Computed values

GaK<sub>2</sub>NaP<sub>2</sub> (Ibam) by hybrid DFT (HSE06) -> cell volume 613.2 Å³, number of atoms in the cell 24
Cu<sub>2</sub>InTa (Fm-3m) by MACE-MPA-0 (machine-learned potential) -> cell volume 245.1 Å³, number of formula units Z 4
Al<sub>2</sub>GaIn<sub>2</sub>N<sub>5</sub> (R3m) by HISS -> cell volume (hexagonal axes) 370.0 Å³, number of formula units Z 3
Ba2PdPtSn4 (Amm2) by DFT (r2SCAN) -> cell volume 443.0 Å³, number of atoms in the cell 16
tetragonal silicon disulfide (I-42d) by SevenNet-0 (machine-learned potential) -> cell volume (12 atoms) 278.5 Å³, volume per atom 23.21 Å³
Re<sub>2</sub>Ti (P6<sub>3</sub>/mmc) by PET-OMat-S (machine-learned potential) -> cell volume (Z = 4) 196.7 Å³, volume per atom 16.39 Å³
O<sub>6</sub>SnSr<sub>4</sub> (R-3c) by DFT (r2SCAN) -> cell volume (hexagonal axes) 1021 Å³, number of formula units Z 6
HfNiSi<sub>2</sub>Ti (I-4m2) by DFT-PBEsol -> cell volume 149.9 Å³, number of atoms in the cell 10
F<sub>3</sub>Mn<sub>2</sub>O (Imma) by r2SCAN+U -> cell volume 286.6 Å³, number of formula units Z 4, volume per atom 11.94 Å³
L10 PdPt by DFT-PBE -> cell volume (Z = 1) 30.78 Å³, volume per atom 15.39 Å³
Nb<sub>8</sub>Ta (I4/mmm) by DFT-PBEsol -> cell volume (18 atoms) 315.0 Å³, volume per atom 17.50 Å³
AsNb<sub>2</sub>P (Cm) by DFT (r2SCAN) -> cell volume 267.8 Å³, number of atoms in the cell 16
Mg<sub>2</sub>Pd<sub>5</sub>Pt<sub>7</sub>Sc<sub>2</sub> (I-42m) by DFT (r2SCAN) -> cell volume 494.2 Å³, number of atoms in the cell 32
delta′-dititanium nitride by DFT-PBEsol -> cell volume (12 atoms) 147.9 Å³
BiSc<sub>2</sub>Te (R-3m) by DFT (r2SCAN) -> cell volume (hexagonal axes, 12 atoms) 317.1 Å³
Cd<sub>2</sub>HgS<sub>3</sub> (P6<sub>3</sub>mc) by DFT (LDA) -> cell volume (12 atoms) 294.5 Å³
CoRh (P4/mmm) by RPBE -> cell volume 77.36 Å³, number of atoms in the cell 6
sulfur (P3<sub>1</sub>21) by r2SCAN+D3(BJ) -> cell volume (3 atoms) 73.86 Å³
LaOsBe12 (Fm-3c) by r2SCAN+rVV10 -> cell volume (112 atoms) 1244 Å³
DyGa (Cmcm) by DFT (r2SCAN) -> cell volume 189.0 Å³, number of formula units Z 4
Ga<sub>2</sub>Mg<sub>3</sub>Rh (Immm) by PET-MAD-S 1.6 (machine-learned potential) (remark: doubtful: it relaxed to a cell whose proportions differ from the given one's by over 8%) -> cell volume 213.9 Å³, number of atoms in the cell 12, volume per atom 17.82 Å³
CrSi2-type tantalum digermanide by OFR2 -> cell volume (Z = 3) 142.7 Å³, volume per atom 15.85 Å³
Pt2GaGe (P21/c) by DFT (r2SCAN) -> cell volume 257.9 Å³, number of formula units Z 4
BiBr<sub>2</sub>F (Cmc2<sub>1</sub>) by optB86b-vdW -> cell volume 446.9 Å³, number of formula units Z 4
NiAl3 (P-6m2) by DFT-PBEsol -> cell volume (Z = 1) 56.74 Å³
HfZrTi2O8 (I-4m2) by DFT-PBE -> cell volume 298.8 Å³, number of formula units Z 2
Ti2AuAg (Pmma) by DFT (r2SCAN) -> cell volume 134.7 Å³, number of atoms in the cell 8, volume per atom 16.83 Å³
silicon carbide (Cm) by MEAM (force field) (remark: doubtful: it relaxed to a cell whose proportions differ from the given one's by over 8%) -> cell volume 106.4 Å³, number of atoms in the cell 12
KP<sub>3</sub>Si<sub>2</sub> (C2/c) by DFT (r2SCAN) -> cell volume 2172 Å³, number of atoms in the cell 96
ILaO<sub>4</sub>Sb<sub>2</sub> (P4/mmm) by SevenNet-l3i5 (machine-learned potential) -> cell volume (8 atoms) 152.7 Å³
Au<sub>2</sub>Mg<sub>3</sub>Sn (P-3m1) by DFT (r2SCAN) -> cell volume 115.4 Å³, number of atoms in the cell 6, volume per atom 19.24 Å³
delafossite AgAlO2 (R-3m) by DFT (r2SCAN) -> cell volume (hexagonal axes, 12 atoms) 132.0 Å³, volume per atom 11.00 Å³